Calculated properties

r2SCAN0 gives CsCl-type cesium bromide (Pm-3m) a cell volume V (2 atoms) of 80.06 Å³.
rVV10 gives carbon diselenide (CSe2) (Pnma) a cell volume V of 337.5 Å³, a number of atoms in the cell of 12 and a volume per atom of 28.12 Å³.
GGA-PBEsol gives zinc-blende ZnS a cell volume V of 153.2 Å³ and a number of atoms in the cell of 8.
r²SCAN predicts that disodium chromate (Na2CrO4) (I-42d) has a cell volume V (Z = 4) of 422.8 Å³.
r²SCAN gives AlB2-type HfB2 (P6/mmm) a cell volume V (Z = 1) of 29.57 Å³.
MACE-MPA-0 (machine-learned potential) gives Ba3OSSe3Si (Cm) a cell volume V of 548.7 Å³, a number of atoms in the cell of 18 and a volume per atom of 30.49 Å³.
SevenNet-0 (machine-learned potential) gives GeO8Si2Zr (C2) a cell volume V (Z = 2) of 444.9 Å³.
r²SCAN predicts that SrAl2S4 (I422) has a cell volume V of 331.2 Å³ and a number of atoms in the cell of 14.
LAK gives TaNiSi (F-43m) a cell volume V (12 atoms) of 183.7 Å³.
LDA gives VGe2As (R3m) a cell volume V (hexagonal axes) of 207.2 Å³ and a number of atoms in the cell of 12.
LDA predicts that CuAlCOCl4 (P-1) has a cell volume V of 337.3 Å³ and a number of formula units Z of 2.
MACE-MPA-0 (machine-learned potential) predicts that Pb3SSe2SnTe (C2/m) has a cell volume V of 965.5 Å³ and a number of atoms in the cell of 32.
GGA-PBEsol predicts that α′-NaO5V2 has a cell volume V (Z = 2) of 196.1 Å³.
PET-OMat-S (machine-learned potential) gives NiPd3Pt4Si4 (I-42m) a cell volume V (Z = 2) of 344.8 Å³ and a volume per atom of 14.37 Å³.
r2SCAN+U gives F3Mn3N (Pm-3m) a cell volume V (7 atoms) of 86.38 Å³.
r²SCAN gives AlNi6Zr (P4/mmm) a cell volume V of 94.90 Å³, a number of formula units Z of 1 and a volume per atom of 11.86 Å³.